Crystal & Space group & Theory & E_f [eV per atom] \\
\hline
Ca₂CuAu₃Zn₄ & P4̄m2 & r2SCAN meta-GGA & -0.45 \\
CuCo2(AsO4)2 & P-1 & r2SCAN+U & -1.36 \\
La₅PdTe₄ & I4/m & r2SCAN meta-GGA & -1.60 \\
PdV2S4 & P-1 & r2SCAN meta-GGA & -0.96 \\
Tm₄Zr₃O₁₂ & P1̄ & r2SCAN meta-GGA & -3.92 \\
ZrCdNAs & R3̄m & PET-OMat-S (machine-learned potential) & -0.71 \\
Ti₃CrB₄ & R3̄m & DFT (PBEsol) & -0.34 \\
Y₃N₂ & R3̄m & r2SCAN+rVV10 & -1.60 \\
Tl₂SrMnCl₆ & R3̄ & r2SCAN+U+rVV10 & -1.79 \\
LaNiZnAl & R3m & r2SCAN meta-GGA & -0.44 \\
Cu₃GeO₄ & Pmn2₁ & r2SCAN meta-GGA & -0.95 \\
Au2Ti4N3 & R-3m & r2SCAN meta-GGA & -1.42 \\